Calculated properties

1. NiAs-type AlAs (P63/mmc): MACE-MPA-0 (machine-learned potential) volume of the unit cell 74.21 Å³, number of formula units Z 2
2. B2 CsAu: HSE06+D3 cell volume (2 atoms) 72.44 Å³, volume per atom 36.22 Å³
3. TiW2 (I4/mmm): DFT-PBEsol unit cell volume (6 atoms) 93.58 Å³
4. Zr6AgP2 (P-62m): DFT-PBEsol volume of the conventional unit cell (Z = 1) 171.2 Å³, volume per atom 19.03 Å³
5. LaCdIn (P-62m): DFT (r2SCAN) cell volume 251.5 Å³, number of formula units Z 3
6. KVF3 (P63/mmc): DFT (r2SCAN) conventional cell volume 150.5 Å³, number of atoms in the cell 10
7. YAgAl (P-62m): rev-vdW-DF2 volume of the unit cell 189.3 Å³, number of atoms in the cell 9
8. Li2MnCl4 (I-42m): DFT (LDA) unit cell volume 297.5 Å³, number of atoms in the cell 14, volume per atom 21.25 Å³